DFT results

formula  functional  remark  electron Schottky barrier [eV]  hole Schottky barrier [eV]
Zr9S2 (001) (I4_1/amd) deposited on SnO2 (100) (P4_2/mnm)  r²SCAN+rVV10 with HSE06 band edges  this method failed a lab check: a barrier's change between two metals on one substrate  -0.54  3.39
V3Sn on Si(110)  r²SCAN with HSE06 band edges  this method failed its lab check  0.32  0.80
P4/mmm FePt(001) on P-3m1 Sm2O2Se(01-11)  r²SCAN+rVV10 with HSE06 band edges  this method failed a lab check: a barrier's change between two metals on one substrate; 4f levels left out  0.817  2.15
Zr9S2 (001) (I4_1/amd) deposited on CdZnTe2 (001) (P-4m2) [zincblende (100)]  r²SCAN+rVV10 with HSE06 band edges  this method failed a lab check: a barrier's change between two metals on one substrate  0.65  0.88